First-principles data

Al<sub>5</sub>FeMn<sub>4</sub> (No. 123) was studied in DFT-r2SCAN, where its largest local moment equals 3.16 Bohr magnetons, its J<sub>s</sub> equals 0.00 T, its magnitude of the spin polarisation P at the Fermi energy equals 0.00 % and its energy of the lowest non-ferromagnetic order relative to the ferromagnetic state equals -39.4 meV per magnetic atom. CoGaIrNb (No. 119) was studied in DFT-r2SCAN, where its optical dielectric constant (real part, 633 nm) equals 8.8 and its imaginary dielectric function ε<sub>2</sub>(633 nm) equals 30.